| Crystal | Space group | Method | Remark | Result |
|---|---|---|---|---|
| monoclinic MgZn₃O₄ | Cc | SevenNet-0 (machine-learned potential) | - | volume of the conventional unit cell 395.6 Å³; number of formula units Z 4; volume per atom 12.36 Å³ |
| monoclinic ordered Zr₀.₅Ti₀.₅VMo₂N₄ | C2/m | r²SCAN | - | conventional cell volume 315.8 Å³; number of atoms in the cell 32 |
| orthorhombic Ag₂SiSTe₂ | Cmc2₁ | PBEsol | - | volume of the conventional unit cell 621.5 Å³; number of atoms in the cell 24 |
| hexagonal TiReSe₄ | P-6m2 | PBE+D3(BJ) | - | cell volume 121.2 Å³; number of atoms in the cell 6 |
| tetragonal Li₂PbSn | P4/mmm | PBE+D3 | - | unit cell volume (4 atoms) 82.93 Å³; volume per atom 20.73 Å³ |
| LuTaO4 | P2/c | PBE | - | conventional cell volume (Z = 2) 152.6 Å³ |
| triclinic C₁₀H₁₀AuN₂Te₈ | P-1 | r2SCAN+D3(BJ) | - | conventional cell volume 1107 Å³; number of atoms in the cell 62 |
| orthorhombic TiW | Imma | rVV10 | - | conventional cell volume 132.6 Å³; number of atoms in the cell 8 |
| monoclinic Ni₂TaTe₂S | P2₁/m | r2SCAN+rVV10 | - | volume of the unit cell 253.7 Å³; number of atoms in the cell 12 |
| tetragonal HgCuAs | P4/nmm | vdW-DF-C09 | - | volume of the conventional unit cell (Z = 2) 106.8 Å³ |
| BeHgGe2P4 | I-4 | r²SCAN | - | unit cell volume (Z = 2) 317.0 Å³; volume per atom 19.81 Å³ |
| monoclinic PbSnSSe | P2/m | SOGGA | - | volume of the unit cell 204.6 Å³; number of atoms in the cell 8 |
| tetragonal ScIrRhGa | I-4m2 | MACE-MPA-0 (machine-learned potential) | - | cell volume (8 atoms) 122.0 Å³ |
| tetragonal MgCdGe₂O₄ | P4mm | rev-vdW-DF2 | - | unit-cell volume 119.8 Å³; number of formula units Z 1 |
| rhombohedral LiScGe₂O₆ | R-3 | r²SCAN | - | unit cell volume (hexagonal axes, 60 atoms) 606.0 Å³; volume per atom 10.10 Å³ |
| tetragonal HfVAu₄ | P4/mmm | r²SCAN | - | unit cell volume (Z = 1) 105.8 Å³ |
| orthorhombic YVCo₃ | Pmmn | r²SCAN | - | unit cell volume 614.0 Å³; number of atoms in the cell 40; volume per atom 15.35 Å³ |
| monoclinic Sc₆SeS₃ | P2₁/m | r²SCAN | - | cell volume V 392.6 Å³; number of formula units Z 2; volume per atom 19.63 Å³ |
| tetragonal RhPtCu₂Zn₄ | I4/mmm | r²SCAN | - | unit cell volume 209.6 Å³; number of formula units Z 2 |
| cubic Ni₇Ge | Fm-3m | HSE06 | doubtful | cell volume V 359.3 Å³; number of atoms in the cell 32 |
| triclinic Ag₆MgMo₁₀O₃₃ | P1 | r2SCAN+U | - | conventional cell volume (50 atoms) 682.5 Å³ |
| hexagonal SnTa₂MoS₆ | P6₃22 | r2SCAN+rVV10 | - | unit cell volume (20 atoms) 407.8 Å³ |
| cubic K₂MgZrO₄ | F-43m | MACE-MPA-0 (machine-learned potential) | - | unit cell volume 733.5 Å³; number of formula units Z 4 |
| tetragonal Ca₂TaO₄ | I4/mmm | HSE06 | - | unit cell volume (14 atoms) 188.3 Å³; volume per atom 13.45 Å³ |
| BaC2 | C2/m | r²SCAN | - | unit cell volume (12 atoms) 280.6 Å³ |
| defect chalcopyrite cadmium aluminum selenide | I-4 | r²SCAN | - | unit-cell volume (14 atoms) 364.9 Å³ |
| tetragonal PbRuO₂S | P4/mmm | MACE-MPA-0 (machine-learned potential) | - | cell volume 80.10 Å³; number of atoms in the cell 5 |
| orthorhombic MoPdPt | Imm2 | r²SCAN | - | conventional cell volume 89.70 Å³; number of atoms in the cell 6 |
| orthorhombic Fe₅B₂ | Cmmm | PBEsol | - | unit cell volume 129.5 Å³; number of atoms in the cell 14; volume per atom 9.253 Å³ |
| β-GaAlO₃ | - | SevenNet-0 (machine-learned potential) | - | unit cell volume (Z = 4) 207.7 Å³ |
| tetragonal Ba₂ZrPbO₆ | P4/mmm | PBE | - | unit cell volume 156.7 Å³; number of formula units Z 1; volume per atom 15.67 Å³ |
| orthorhombic InGaBSb₃ | Imm2 | r²SCAN | - | unit cell volume 323.0 Å³; number of formula units Z 2 |